Calculated properties

r2SCAN gives YNiPd (space group Imma) an Im ε_inter at ħω = 0.5 eV of 62, an Im ε_inter at ħω = 0.75 eV of 66, an Im ε_inter at ħω = 1 eV of 46, an Im ε_inter at ħω = 1.25 eV of 31, an Im ε_inter at ħω = 1.5 eV of 32 and an Im ε_inter at ħω = 2 eV of 27. r2SCAN+rVV10 predicts that Y4Sb2PSe (space group P2/m) has an Im ε_inter at ħω = 3 eV of 10 and an Im ε_inter at ħω = 5 eV of 8.5. r2SCAN gives Sr2Au4Ge3Sb (space group P-4m2) an Im ε_inter at ħω = 3 eV of 12 and an Im ε_inter at ħω = 5 eV of 6.9. r2SCAN gives MgRh2B2 (space group Fddd) an Im ε_inter at ħω = 0.5 eV of 46, an Im ε_inter at ħω = 0.75 eV of 45, an Im ε_inter at ħω = 1 eV of 16, an Im ε_inter at ħω = 1.25 eV of 12, an Im ε_inter at ħω = 1.5 eV of 21 and an Im ε_inter at ħω = 2 eV of 20. r2SCAN predicts that Cu2Si2As3P (space group C2) has an Im ε_inter at ħω = 0.5 eV of 48, an Im ε_inter at ħω = 0.75 eV of 21, an Im ε_inter at ħω = 1 eV of 12, an Im ε_inter at ħω = 1.25 eV of 8.7, an Im ε_inter at ħω = 1.5 eV of 9.3 and an Im ε_inter at ħω = 2 eV of 2.6. r2SCAN+rVV10 predicts that NiPdTaTe3 (space group P2_1/m) has an Im ε_inter at ħω = 0.5 eV of 27, an Im ε_inter at ħω = 0.75 eV of 15, an Im ε_inter at ħω = 1 eV of 12, an Im ε_inter at ħω = 1.25 eV of 11, an Im ε_inter at ħω = 1.5 eV of 9.4 and an Im ε_inter at ħω = 2 eV of 12. r2SCAN predicts that LaAg6Ga2 (space group P4/mmm) has an Im ε_inter at ħω = 0.5 eV of 99, an Im ε_inter at ħω = 0.75 eV of 64, an Im ε_inter at ħω = 1 eV of 45, an Im ε_inter at ħω = 1.25 eV of 27, an Im ε_inter at ħω = 1.5 eV of 22 and an Im ε_inter at ħω = 2 eV of 14. r2SCAN predicts that CaRuSb2 (space group P4/nmm) has an Im ε_inter at ħω = 0.5 eV of 12, an Im ε_inter at ħω = 0.75 eV of 12, an Im ε_inter at ħω = 1 eV of 22, an Im ε_inter at ħω = 1.25 eV of 32, an Im ε_inter at ħω = 1.5 eV of 23 and an Im ε_inter at ħω = 2 eV of 13. r2SCAN predicts that Sr6Ag5Au (space group Cmmm) has an Im ε_inter at ħω = 3 eV of 5.6 and an Im ε_inter at ħω = 5 eV of 4.0. r2SCAN gives La4Pd3Zn (space group Pmm2) an Im ε_inter at ħω = 0.5 eV of 74, an Im ε_inter at ħω = 0.75 eV of 49, an Im ε_inter at ħω = 1 eV of 32, an Im ε_inter at ħω = 1.25 eV of 21, an Im ε_inter at ħω = 1.5 eV of 19 and an Im ε_inter at ħω = 2 eV of 14. r2SCAN predicts that Ca2Cu3GaAl4 (space group P-4m2) has an Im ε_inter at ħω = 0.5 eV of 82, an Im ε_inter at ħω = 0.75 eV of 44, an Im ε_inter at ħω = 1 eV of 23, an Im ε_inter at ħω = 1.25 eV of 16, an Im ε_inter at ħω = 1.5 eV of 17 and an Im ε_inter at ħω = 2 eV of 13. r2SCAN gives La6Rh2PtN (space group R3) an Im ε_inter at ħω = 3 eV of 12 and an Im ε_inter at ħω = 5 eV of 7.4.